Ba2In2O5 (P21/c) / DFT-PBEsol / lowest optical phonon at the zone centre (negative if imaginary) -104.8 cm⁻¹ / mean electronic relative permittivity 3.550 / long-wavelength refractive index (mean over directions) 1.884
WPtAgAl (F-43m) / DFT (r2SCAN) / lowest optical phonon at the zone centre (negative if imaginary) 99.43 cm⁻¹
GaFrO₂ (I4̄2d, No. 122), (001) plane strained biaxially by -1.2% / DFT-PBEsol / lowest optical phonon at the zone centre (negative if imaginary) 54.65 cm⁻¹ / mean electronic relative permittivity 3.913 / long-wavelength refractive index (mean over directions) 1.978 / birefringence (extraordinary less ordinary index) -0.016
GaInCu₂Te₄ (I4̄2m, No. 121) / DFT-PBEsol / lowest optical phonon at the zone centre (negative if imaginary) 47.96 cm⁻¹ / mean lattice thermal conductivity at 300 K 9.338 W/(m K) / lattice thermal conductivity along the c axis at 300 K 8.633 W/(m K) / mean lattice thermal conductivity at 300 K with a single isotope of each element 9.505 W/(m K)
Zn4GaGe (Pmmm) / DFT-PBEsol / lowest optical phonon at the zone centre (negative if imaginary) 44.66 cm⁻¹
InLi₂Cl₃ (Immm, No. 71) / optB86b-vdW / lowest optical phonon at the zone centre (negative if imaginary) 33.55 cm⁻¹
Cu₂WTa (Pm, No. 6) / EAM (force field) / lowest optical phonon at the zone centre (negative if imaginary) 66.66 cm⁻¹
TiZr₂S₃Se₃ (R3, No. 146) / rVV10 / lowest optical phonon at the zone centre (negative if imaginary) 61.70 cm⁻¹
Ba2IrCu (R3m), at 0.5 GPa / DFT (r2SCAN) / lowest optical phonon at the zone centre (negative if imaginary) 56.37 cm⁻¹
Zn₂Ge₃O₈ (C2/m, No. 12) / MACE-MPA-0 (machine-learned potential) / lowest optical phonon at the zone centre (negative if imaginary) 120.6 cm⁻¹
SrCu2 (P6/mmm) / DFT-PBEsol / lowest optical phonon at the zone centre (negative if imaginary) 121.0 cm⁻¹ / resistivity from phonons at 300 K (in the basal plane) 6.396 μΩ cm / resistivity from phonons at 300 K (along c) 11.65 μΩ cm / electron-phonon coupling constant λ 0.184 / electrons' mean free path at 300 K 19.94 nm
Na2BaSnCl6 (R3), on the lattice of Na2SrSnCl6 / B3LYP+SOC / lowest optical phonon at the zone centre (negative if imaginary) 62.68 cm⁻¹